DFT results

Ba2Y2S5 (C2/m) was studied in DFT-PBE, where its unit-cell volume equals 531.0 Å³, its number of formula units Z equals 2 and its volume per atom equals 29.50 Å³.
Ag2GeTe2S (Cmc2_1) was studied in GAM, where its unit-cell volume (Z = 4) equals 747.1 Å³.
Within r²SCAN+U, Mn3VO8 (Cmc21) is found to have a volume of the unit cell of 491.5 Å³ and a number of atoms in the cell of 48.
gamma-TaNO was studied in DFT-r2SCAN, where its unit cell volume (Z = 8) equals 324.4 Å³ and its volume per atom equals 13.52 Å³.
Within DFT-r2SCAN, CaPt4Ag (F-43m) is found to have a cell volume V (Z = 4) of 428.2 Å³.
CaLiGa3 (I-4m2) was studied in DFT-HSE06, where its unit cell volume equals 197.3 Å³ and its number of atoms in the cell equals 10.
Within DFT-r2SCAN, La3MnN4H (I4/mcm) is found to have a volume of the unit cell of 521.3 Å³ and a number of formula units Z of 4.
Within mBEEF, Co2CuAl (P4/mmm) (remark: doubtful) is found to have a conventional cell volume of 45.04 Å³, a number of atoms in the cell of 4 and a volume per atom of 11.26 Å³.